According to r2SCAN meta-GGA, CuZnF5 (P21/c, no. 14) has a slope of ln(magnetic moment) vs. ln(volume) of -0.25 and a bulk modulus −V(∂P/∂V) of 48.7 GPa.

At the r2SCAN+rVV10 shifted to the HSE06 gap level, C11H9Cl2N3O (P-1) shows a n(0) of 1.77, a clamped-ion dielectric permittivity ε(∞) of 3.12, a refractive index n (λ = 589 nm) of 1.81, a birefringence in the long-wavelength limit of 0.151, a birefringence at 589 nm of 0.167 and an Abbe value of 24.